{"compound": "triclinic BaMn3Ti18O38", "space_group": "P-1", "method": "r²SCAN+U", "effective mass of holes in a direction inclined at 2° to [01−1] [m_0]": 3.9}
{"compound": "triclinic C26H48Cl2P2Pd", "space_group": "P1", "method": "r²SCAN+rVV10", "hole effective mass along [100] [m_0]": 5.5}
{"compound": "orthorhombic Ho2Cu2O5", "space_group": "Pna21", "method": "r²SCAN", "c-axis hole effective mass [m_0]": 10, "hole effective mass along [100] [m_0]": 11, "effective mass of holes in the b direction [m_0]": 18}
{"compound": "tetragonal LiGa3I4", "space_group": "I4/mmm", "method": "r²SCAN+rVV10", "mh* (ab plane) [m_0]": 0.22, "c-axis hole effective mass [m_0]": 0.20}
{"compound": "LaZrSbO6", "space_group": "P312", "method": "r²SCAN", "mh* (ab plane) [m_0]": 9.4, "c-axis hole effective mass [m_0]": 4.3}
{"compound": "triclinic C17H10ClF4N3", "space_group": "P-1", "method": "r²SCAN+rVV10", "mh* (2° from b) [m_0]": 5.4}
{"compound": "orthorhombic Ca2MgP2", "space_group": "Cmc21", "method": "r²SCAN", "c-axis hole effective mass [m_0]": 0.96, "hole effective mass along [100] [m_0]": 0.96, "effective mass of holes in the b direction [m_0]": 1.1}
{"compound": "trigonal LiAgTeCl6", "space_group": "P-31c", "method": "r²SCAN+rVV10", "mh* (ab plane) [m_0]": 2.0, "c-axis hole effective mass [m_0]": 1.4}
{"compound": "rhombohedral NiCo4VS8", "space_group": "R3m", "method": "r²SCAN", "mh* (ab plane) [m_0]": 1.7, "c-axis hole effective mass [m_0]": 1.4}
{"compound": "triclinic RbLaGe2Cl8", "space_group": "P-1", "method": "r²SCAN+rVV10", "effective mass of holes in a direction inclined at 9° to [1−10] [m_0]": 1.9, "effective mass of holes at 6° to the c-axis [m_0]": 4.6, "effective mass of holes in a direction inclined at 15° to [110] [m_0]": 9.6}
{"compound": "orthorhombic HfTiN2Br2", "space_group": "Pmm2", "method": "r²SCAN+rVV10", "hole effective mass along [100] [m_0]": 0.28, "effective mass of holes in the b direction [m_0]": 0.46}
{"compound": "BaErCuSe3", "space_group": "Cmcm", "method": "r²SCAN+rVV10", "hole effective mass along [100] [m_0]": 0.37, "c-axis hole effective mass [m_0]": 1.1, "effective mass of holes in the b direction [m_0]": 1.4}